tetragonal KTcF$_8$ (space group No. 129) by r²SCAN => electron mass (along c) 3.3 m_e